Calculated properties

| Compound | Space group | Theory | Result |
|---|---|---|---|
| Ca2Ag9In | R-3m | r2SCAN | ε2^inter(3 eV) 3.7; ε2^inter(5 eV) 3.2 |
| Pd₃Ag₅ | Cmmm, orthorhombic | r2SCAN | ε2^inter(3 eV) 10; ε2^inter(5 eV) 4.1 |
| CaRh2GeSi | P4/nmm | r2SCAN | ε2^inter(0.5 eV) 76; ε2^inter(0.75 eV) 62; ε2^inter(1 eV) 43; ε2^inter(1.25 eV) 32; ε2^inter(1.5 eV) 28; ε2^inter(2 eV) 12 |
| CaNiZn | C2/m | r2SCAN | ε2^inter(0.5 eV) 62; ε2^inter(0.75 eV) 51; ε2^inter(1 eV) 23; ε2^inter(1.25 eV) 17; ε2^inter(1.5 eV) 14; ε2^inter(2 eV) 11 |
| AgZn2 | Cmcm | r2SCAN | ε2^inter(0.5 eV) 44; ε2^inter(0.75 eV) 26; ε2^inter(1 eV) 21; ε2^inter(1.25 eV) 20; ε2^inter(1.5 eV) 18; ε2^inter(2 eV) 13 |
| TiWMnFe | F4̄3m, cubic | r2SCAN | ε2^inter(3 eV) 26; ε2^inter(5 eV) 17 |
| Ce₄Rh₁₂Si | Im3̄m, cubic | r2SCAN | ε2^inter(3 eV) 18; ε2^inter(5 eV) 11 |
| ordered CaGa₀.₂₅Al₀.₇₅ | Pmm2, orthorhombic | r2SCAN | ε2^inter(3 eV) 7.1; ε2^inter(5 eV) 5.3 |
| Ni7AlAs2Te2 | I4/mmm | r2SCAN | ε2^inter(3 eV) 9.0; ε2^inter(5 eV) 6.0 |
| ordered Mg₂.₅Zn₀.₅RhIn | P4/mbm, tetragonal | r2SCAN | ε2^inter(0.5 eV) 96; ε2^inter(0.75 eV) 49; ε2^inter(1 eV) 40; ε2^inter(1.25 eV) 33; ε2^inter(1.5 eV) 24; ε2^inter(2 eV) 18 |
| Sr₃Al₄ | Immm, orthorhombic | r2SCAN | ε2^inter(0.5 eV) 27; ε2^inter(0.75 eV) 26; ε2^inter(1 eV) 20; ε2^inter(1.25 eV) 22; ε2^inter(1.5 eV) 24; ε2^inter(2 eV) 10 |
| TiCu₄Sn | F4̄3m, cubic | r2SCAN | ε2^inter(3 eV) 14; ε2^inter(5 eV) 7.8 |
| Fe₆AlSi | P4/mmm, tetragonal | r2SCAN | ε2^inter(3 eV) 14; ε2^inter(5 eV) 6.3 |
| Ti₄Ge₂CO | P3̄m1, trigonal | r2SCAN | ε2^inter(3 eV) 12; ε2^inter(5 eV) 13 |
| HfCoSi | P4/nmm, tetragonal | r2SCAN | ε2^inter(0.5 eV) 7.8; ε2^inter(0.75 eV) 29; ε2^inter(1 eV) 33; ε2^inter(1.25 eV) 28; ε2^inter(1.5 eV) 38; ε2^inter(2 eV) 19 |
| Ni₈GaP₂ | P1̄, triclinic | r2SCAN | ε2^inter(0.5 eV) 80; ε2^inter(0.75 eV) 54; ε2^inter(1 eV) 40; ε2^inter(1.25 eV) 31; ε2^inter(1.5 eV) 26; ε2^inter(2 eV) 17 |
| TiTaAuC | R3m | r2SCAN | ε2^inter(3 eV) 16; ε2^inter(5 eV) 8.3 |
| RhAl4Ge | I41/amd | r2SCAN | ε2^inter(3 eV) 23; ε2^inter(5 eV) 9.0 |
| ZrRh₃Ga₂ | P3̄m1, trigonal | r2SCAN | ε2^inter(3 eV) 16; ε2^inter(5 eV) 13 |
| CaYMg2 | P4/mmm | r2SCAN | ε2^inter(0.5 eV) 54; ε2^inter(0.75 eV) 40; ε2^inter(1 eV) 22; ε2^inter(1.25 eV) 14; ε2^inter(1.5 eV) 15; ε2^inter(2 eV) 10 |
| Ni₃Cu₃Zn₂ | Pmmm, orthorhombic | r2SCAN | ε2^inter(3 eV) 11; ε2^inter(5 eV) 6.6 |
| USbAs | P4/nmm, tetragonal | r2SCAN | ε2^inter(0.5 eV) 52; ε2^inter(0.75 eV) 48; ε2^inter(1 eV) 32; ε2^inter(1.25 eV) 28; ε2^inter(1.5 eV) 23; ε2^inter(2 eV) 19 |
| La₃Co₂In₃ | C2/m, monoclinic | r2SCAN | ε2^inter(0.5 eV) 57; ε2^inter(0.75 eV) 44; ε2^inter(1 eV) 35; ε2^inter(1.25 eV) 28; ε2^inter(1.5 eV) 22; ε2^inter(2 eV) 22 |
| inverse Heusler Fe₂NiSi | - | r2SCAN | ε2^inter(0.5 eV) 11; ε2^inter(0.75 eV) 3.9; ε2^inter(1 eV) 15; ε2^inter(1.25 eV) 18; ε2^inter(1.5 eV) 20; ε2^inter(2 eV) 19 |